Zr2TaAl (No. 123)
functional: r2SCAN
states at the Fermi level: 1.01 per eV per atom

LaAg3Ga (No. 63)
functional: r2SCAN
states at the Fermi level: 0.50 per eV per atom